First-principles data

Within r²SCAN, Ag₂InGaS₄ [I4̄, No. 82] is found to have an elastic shear modulus of 17.3 GPa, a modulus of elasticity in tension of 47.5 GPa, a Poisson coefficient of 0.37, a density of 4.76 g/cm3, a bulk modulus under hydrostatic loading of 63.2 GPa and a universal anisotropy of 0.87. Within r²SCAN, Ba₃Mg₂Au₄Zn₂ [P3̄m1, No. 164] is found to have an elastic shear modulus of 8.6 GPa, a modulus of elasticity in tension of 24.1 GPa, a Poisson coefficient of 0.41, a density of 7.43 g/cm3, a bulk modulus under hydrostatic loading of 41.7 GPa and a universal anisotropy of 1.3. Within r²SCAN+rVV10, C₄H₈CuN₄O₈ [C2/c, No. 15] is found to have an elastic shear modulus of 14.3 GPa, a modulus of elasticity in tension of 37.0 GPa, a Poisson coefficient of 0.29, a density of 2.20 g/cm3, a bulk modulus under hydrostatic loading of 26.0 GPa and a universal anisotropy of 2.0. Within r²SCAN, HfRhIrSn [I4̄m2, No. 119] is found to have an elastic shear modulus of 82.8 GPa, a modulus of elasticity in tension of 220 GPa, a Poisson coefficient of 0.33, a density of 14.6 g/cm3, a bulk modulus under hydrostatic loading of 211 GPa and a universal anisotropy of 0.66. Within r²SCAN+rVV10, Cu₂HgSnTe₂Se₂ [C2, No. 5] is found to have an elastic shear modulus of 20.5 GPa, a modulus of elasticity in tension of 54.8 GPa, a Poisson coefficient of 0.34, a density of 6.63 g/cm3, a bulk modulus under hydrostatic loading of 57.1 GPa and a universal anisotropy of 0.91. Within r²SCAN, HfZrOsPdSb₂ [Pmm2, No. 25] is found to have an elastic shear modulus of 67 GPa and a modulus of elasticity in tension of 175 GPa. Within r²SCAN, Y₂Pd₂In [P4/mbm, No. 127] is found to have an elastic shear modulus of 35.6 GPa, a modulus of elasticity in tension of 94.5 GPa, a Poisson coefficient of 0.33, a density of 7.63 g/cm3, a bulk modulus under hydrostatic loading of 92.0 GPa and a universal anisotropy of 0.25. Within r²SCAN, SrTa₄O₈ [Pmm2, No. 25] is found to have an elastic shear modulus of 113 GPa and a modulus of elasticity in tension of 282 GPa. Within r²SCAN, MnCo₅Ga₄ [R3̄m, No. 166] is found to have an elastic shear modulus of 75 GPa and a modulus of elasticity in tension of 198 GPa. Ca₃Ir₂Ga₃ [Pnma, No. 62] was studied in r²SCAN, where its elastic shear modulus equals 26.4 GPa, its modulus of elasticity in tension equals 70.7 GPa, its Poisson coefficient equals 0.34, its density equals 6.82 g/cm3, its bulk modulus under hydrostatic loading equals 71.6 GPa and its universal anisotropy equals 0.22. Within r²SCAN, Mg₃BN₃ (magnesium boron nitride) [P4/mmm, No. 123] is found to have an elastic shear modulus of 60 GPa and a modulus of elasticity in tension of 154 GPa. MnNiCuAl [F4̄3m, No. 216] was studied in r²SCAN, where its elastic shear modulus equals 61.2 GPa, its modulus of elasticity in tension equals 161 GPa, its Poisson coefficient equals 0.32, its density equals 6.84 g/cm3, its bulk modulus under hydrostatic loading equals 148 GPa and its universal anisotropy equals 4.3. Within r²SCAN, HfTiCo₂Sb₂ [Pm, No. 6] is found to have an elastic shear modulus of 87.3 GPa, a modulus of elasticity in tension of 220 GPa, a Poisson coefficient of 0.26, a density of 9.29 g/cm3, a bulk modulus under hydrostatic loading of 153 GPa and a universal anisotropy of 0.12. Sc₄Ru₅Al [P4/mmm, No. 123] was studied in r²SCAN, where its elastic shear modulus equals 65.7 GPa, its modulus of elasticity in tension equals 173 GPa, its Poisson coefficient equals 0.32, its density equals 7.53 g/cm3, its bulk modulus under hydrostatic loading equals 159 GPa and its universal anisotropy equals 0.22. Within r²SCAN+rVV10, Sr₂AgCdSnBi [P3m1, No. 156] is found to have an elastic shear modulus of 28 GPa and a modulus of elasticity in tension of 68 GPa. Ca₂RhCu₃Ga₄ [P4̄m2, No. 115] was studied in r²SCAN, where its elastic shear modulus equals 39.5 GPa, its modulus of elasticity in tension equals 103 GPa, its Poisson coefficient equals 0.30, its density equals 6.25 g/cm3, its bulk modulus under hydrostatic loading equals 86.6 GPa and its universal anisotropy equals 0.29. Within r²SCAN, Sr₂PdCuGa₄ [Amm2, No. 38] is found to have an elastic shear modulus of 27.8 GPa, a modulus of elasticity in tension of 71.8 GPa, a Poisson coefficient of 0.29, a density of 6.07 g/cm3, a bulk modulus under hydrostatic loading of 55.3 GPa and a universal anisotropy of 0.81. Ta4CuSi [I422] was studied in r²SCAN, where its elastic shear modulus equals 141 GPa, its modulus of elasticity in tension equals 350 GPa, its Poisson coefficient equals 0.24, its density equals 14.2 g/cm3, its bulk modulus under hydrostatic loading equals 224 GPa and its universal anisotropy equals 0.12. Within r²SCAN, Ca₁₃Ir₂ [P1̄, No. 2] is found to have an elastic shear modulus of 11.5 GPa, a modulus of elasticity in tension of 28.7 GPa, a Poisson coefficient of 0.24, a density of 2.61 g/cm3, a bulk modulus under hydrostatic loading of 18.5 GPa and a universal anisotropy of 0.31. Within r²SCAN+rVV10, Ga₂AlAs₃ [Pmn2₁, No. 31] is found to have an elastic shear modulus of 47 GPa and a modulus of elasticity in tension of 116 GPa. CuSc₇Zr₄N₁₂ [R3̄m, No. 166] was studied in r²SCAN, where its elastic shear modulus equals 109 GPa and its modulus of elasticity in tension equals 279 GPa. Within r²SCAN, Y₄Ge₃ [I4̄3d, No. 220] is found to have an elastic shear modulus of 46.2 GPa, a modulus of elasticity in tension of 114 GPa, a Poisson coefficient of 0.23, a density of 5.50 g/cm3, a bulk modulus under hydrostatic loading of 71.5 GPa and a universal anisotropy of 0.28. C₁₄H₁₅NO₂ [P1̄, No. 2] was studied in r²SCAN+rVV10, where its elastic shear modulus equals 5.0 GPa, its modulus of elasticity in tension equals 13.3 GPa, its Poisson coefficient equals 0.33, its density equals 1.42 g/cm3, its bulk modulus under hydrostatic loading equals 12.3 GPa and its universal anisotropy equals 6.7. Within r²SCAN, ScAu₂Zn₂Ga₂ [R3̄m, No. 166] is found to have an elastic shear modulus of 30.8 GPa, a modulus of elasticity in tension of 84.1 GPa, a Poisson coefficient of 0.37, a density of 9.71 g/cm3, a bulk modulus under hydrostatic loading of 103 GPa and a universal anisotropy of 1.9.